First-principles data

Formula, Space group, System, Theory, Binding energy of one added Si atom [eV], Volume that one added Si atom takes up [Å³], Change of the cell's net moment with one Si atom added [μB]
Ni₈Pd₃As₄, "Fm3̄m, cubic", Siᵢ, r2SCAN, -1.69, 21.5, 0.00